First-principles data

With DFT (r2SCAN), we obtain for ScAcO3 (space group No. 62) a unit cell volume (20 atoms) of 278.2 Å³.

Calculations on AlGa2NP2 (space group No. 119) with PBEsol+D3(BJ) yield a unit cell volume (12 atoms) of 198.5 Å³.